Simulation summary

Mg2HgSe2Te [Cm] / r²SCAN / cell volume: 354.0 Å³ / number of formula units Z: 2 / volume per atom: 29.50 Å³
BaAgGa [P4/nmm] / r²SCAN / unit cell volume: 173.0 Å³ / number of formula units Z: 2
α-tin / GGA-PBEsol / volume of the conventional unit cell: 279.9 Å³ / number of atoms in the cell: 8 / volume per atom: 34.99 Å³
AgLuS2 [R-3m] / WC / unit cell volume (hexagonal axes, 12 atoms): 237.7 Å³ / volume per atom: 19.81 Å³